At the r2SCAN level, NbOs$_{2}$ [#63] shows a magnetic moment of 0.00 μ_B/atom.